Calculated properties

Q: What does r2SCAN+rVV10 with HSE06 band edges give for the Mn_Pm defect in PmPr2Cs3S6 [C2/m, No. 12] (in the growth that favours it most)?
A: The defect formation energy of the 0 charge state for E_F at the valence band edge is 1.45 eV and the defect formation energy of the -1 charge state for E_F at the valence band edge is 2.81 eV.

Q: What does r2SCAN+rVV10 give for ZnPdF6 [R-3]?
A: The phononic thermal conductivity κ_ph parallel to the crystallographic a axis at room temperature from the BTE at the r2SCAN level is 6.73 W/(m·K), the κ_ph(300 K) parallel to b from the Peierls–Boltzmann equation at the r²SCAN level is 6.73 W/(m·K), the lattice contribution to the c-axis thermal conductivity at room temperature from Boltzmann transport theory at the r2SCAN level is 9.37 W/(m·K), the phonon mean free path at which the normalized cumulative κ_L reaches 0.5 (BTE with r2SCAN, T = 300 K) is 23.4 nm, the isotopically pure average lattice thermal conductivity at room temperature (r2SCAN, BTE) is 7.66 W/(m·K) and the 4-phonon to total scattering rate ratio for heat-carrying modes (phonon BTE, r2SCAN, 300 K) is 9.0 %.

Task: estimate the DFT-r2SCAN result for ReTi2Si [Fm-3m, No. 225].
Answer: ρ 8.83 g/cc, signed distance to the hull of all other phases (positive above) 240 meV per atom, cohesion energy 5.86 eV atom⁻¹ and DOS(E_F) 0.94 per eV per atom

Task: estimate the DFT-r2SCAN result for the neutral O_i defect in Sn2Y2La2O [I4/mmm, No. 139] (35-atom cell, from the pure elements).
Answer: ΔE_f -5.1 eV

Task: estimate the DFT-r2SCAN result for AmCaLi6O6 [P-31c, No. 163].
Answer: μ_0M_s 0.38 T

Q: What does PBEsol+SOC give for NaICl6 [R-3, No. 148]?
A: The bulk modulus B is 11 GPa.

Q: What does DFT-HSE06 give for Zn4CuAu2 [R-3m, No. 166]?
A: The theoretical bandgap energy is 0.0 eV.

Task: estimate the DFT-PBEsol result for In2LiKSe4 [I-4, No. 82].
Answer: bulk modulus B 21 GPa

Task: estimate the DFT-HSE06 result for NbCs2Cl2F4 [C2/m, No. 12].
Answer: theoretical bandgap energy 2.1 eV

Task: estimate the MGGAC result for GaInS2 [C2/c, No. 15].
Answer: electron band mass 0.27 m_e

Task: estimate the r2SCAN+rVV10 result for InBa4O [Cmcm, No. 63].
Answer: formation energy per atom -1.2 eV atom⁻¹

Task: estimate the r2SCAN+rVV10 result for C15H15BrO3 [P21].
Answer: volume 10 A^3/atom

Task: estimate the r2SCAN + SOC result for n-type carriers in TlK [P6_3/mmc, No. 194] (remark: The undoped crystal's own electrons and holes change the coefficient by 10 μV/K or more up to 10¹⁹ per cm³ at 300 K, up to 10²⁰ at 600 K and up to 10²⁰ at 900 K, and the second set's often at heavier doping and lower temperature too. Those values, of which some even have their sign reversed, hang on the overlap, and on giving electrons and holes the same relaxation time. r2SCAN can close a real gap).
Answer: thermoelectric power (TEP) at 600 K with doping of 1e+18 per cubic centimetre 9 uV/K, thermoelectric power (TEP) at 600 K with doping of 1e+20 per cubic centimetre -89 uV/K and thermoelectric power (TEP) at 600 K with doping of 1e+21 per cubic centimetre -102 uV/K

Task: estimate the DFT-PBEsol result for FeNi3 [P6_3/mmc, No. 194].
Answer: a-axis lattice constant 4.943 Å and length of lattice vector c 4.008 Å

Q: What does r2SCAN+rVV10 give for GdRb3Br6 [C2, No. 5]?
A: The net magnetization is 0.7 μB/atom.

Task: estimate the r2SCAN+rVV10 result for BaCa2S3 [P-3m1].
Answer: energy above the ground-state hull 46 meV per atom, cohesion energy 5.07 eV atom⁻¹ and ρ 3.36 g/cc

Q: What does DFT-PBEsol give for Li3Na5S4 [Pm, No. 6]?
A: The max. Γ phonon freq. (computed cell) is 435.5 cm⁻¹.

Q: What does DFT-r2SCAN give for Co8FeHf3 [R3m, No. 160]?
A: The ρ is 11.19 g/cc, the signed distance to the hull of all other phases (positive above) is 47 meV per atom, the cohesion energy is 5.35 eV atom⁻¹ and the DOS(E_F) is 0.65 per eV per atom.

Task: estimate the DFT-r2SCAN result for Hf4Ru5In [P4/mmm].
Answer: n(Hf 5d) per atom summed over filled states 2.8, DOS-weighted average of E − E_F over occupied Hf 5d states -2.75 eV, n(Ru 4d) per atom summed over filled states 7.4, DOS-weighted average of E − E_F over occupied Ru 4d states -2.38 eV, n(In 5s) per atom summed over filled states 1.0 and DOS-weighted average of E − E_F over occupied In 5s states -6.45 eV

Q: What does r2SCAN + SOC give for SnBe2GeP4 [I-4, No. 82]?
A: The intrinsic Seebeck coefficient at 600 K with DOS scattering is 15 uV/K and the intrinsic Seebeck coefficient at 900 K with DOS scattering is 5 uV/K.

Q: What does r2SCAN+rVV10 give for C12H14Cl2N2Sn [P2_1/c, No. 14]?
A: The electron effective mass along b is 3.9 m_e, the m_e* along c is 4.2 m_e and the effective mass of electrons normal to the (100) plane is 33 m_e.

Q: What does DFT-r2SCAN give for WTiAs4 [Cm, No. 8]?
A: The D(E_F) is 0.055 per eV per atom.

Task: estimate the DFT-r2SCAN result for Pd2TiSr [P4/mmm, No. 123].
Answer: Re(ε) at 633 nm -7.4 and optical dielectric constant (imaginary part, 633 nm) 15

Q: What does DFT-r2SCAN give for AuTi3CN [P-3m1, No. 164]?
A: The C-site V_zz is 0.31 ×10²¹ V/m², the quadrupole asymmetry parameter for carbon is 0.00 and the N-site V_zz is -0.02 ×10²¹ V/m².